At the SOGGA level, In4GaAsSb4 [Imm2] (+1.6% biaxial strain in the (001) plane) shows an average in-plane normal stress (+ tensile, − compressive) of 0.934 GPa.

At the r2SCAN+rVV10 level, a-Zn₀.₄₆Ga₀.₃₅Sn₀.₁₉O₁.₃₆ (remark: a learned potential made the glass) shows a dens. of 5.72 g/cm3.

According to DFT-HSE06, CaWO4 [I41/a] (at 3 GPa) has a cell length a of 5.208 Å, a c of 11.24 Å, a mass per unit volume of 6.275 g/cm3, a ⟨dNN⟩ of 1.885 Å, a min. O–1NN distance of 1.778 Å and a longest O bond length in the first coordination shell of 1.778 Å. Experimentally, CaWO4 (scheelite, I41/a) at ambient pressure has a = 5.243, c = 11.376 Å (single crystal, single-crystal X-ray diffraction) and a density of 6.1 g/cm³ (synthetic).

According to r2SCAN+rVV10, Rb₂TlTeSe [P2₁/m, No. 11] has a real part ε1 of the complex permittivity for 633 nm light of 5.2 and an ε2 at 633 nm of 1.4.

At the DFT-r2SCAN level, RuP3O9 [C2/c] shows a magnetic moment per atom of 0.00 Bohr magnetons per atom.

At the DFT-r2SCAN level, Mn₂RuIr₉ intermetallic [P4/mmm, No. 123] shows an atomic volume of 14.0 Å3/atom.

According to r2SCAN+rVV10, indium tantalum fluoride (In₂TaF₈) [P1̄, No. 2] has a C24 of -11.2 GPa, a C25 of 0.3 GPa, a C26 of -3.6 GPa, a C34 of -13.5 GPa, a C35 of -1.4 GPa and a C36 of 5.4 GPa.

According to DFT-r2SCAN, Cu3Zn3Te2O12 [I213] has an average electron effective mass of 5.90 m0.

At the DFT-r2SCAN level, K2HgF5 [C2/c] shows an average electron effective mass of 24.00 m0.

At the DFT-r2SCAN level, Mg₂Rh₂Zn intermetallic [P4/mbm, No. 127] shows a N(EF) of 0.37 per eV per atom.

According to DFT-r2SCAN, Ti6N5 [C2/m] has a shear modulus μ of 161 GPa, a modulus of elasticity in tension of 397 GPa, a Poisson's ratio of 0.23, a mass per unit volume of 5.23 g/cm3, an incompressibility K of 247 GPa and a universal anisotropy factor AU of 0.04.

According to HSE06 with spin–orbit coupling, Hg3CdS4 [I-42m] has a ratio of a-axis electrical conductivity to relaxation time at 600 K without doping of 0.0019 ×10¹⁸ per Ω m s, a ratio of a-axis electrical conductivity to relaxation time at 900 K without doping of 0.048 ×10¹⁸ per Ω m s, a relaxation-time-normalized electrical conductivity of the undoped crystal parallel to the c axis at 600 K of 0.0019 ×10¹⁸ per Ω m s and a relaxation-time-normalized electrical conductivity of the undoped crystal parallel to the c axis at 900 K of 0.048 ×10¹⁸ per Ω m s.